DFT results

hybrid DFT (HSE06) gives PtAgIrNb (Pmmm, no. 47) a lowest ω_opt(Γ) (< 0 if imaginary) of 102.6 cm⁻¹. r2SCAN+U gives FeCr3P6O24 (P1, no. 1) a Fe-3d N(EF) per eV per Fe atom of 0.12, a Cr-3d N(EF) per eV per Cr atom of 0.58, a P-3p N(EF) per eV per P atom of 0.008 and an O-2p N(EF) per eV per O atom of 0.21. r2SCAN+rVV10 predicts that cubic TiN(100) deposited on tetragonal Ag2BaGeS4(001) has a minimum interfacial distance of 2.46 angstrom and an interface dipole Δ of -0.877 eV. DFT (r2SCAN) predicts that the (100) surface of CaNiSn2 (Cmcm) (ending in CaNiSn2 over CaNiSn2) has a tensile surface stress τ averaged over in-plane directions of 1.6 N/m.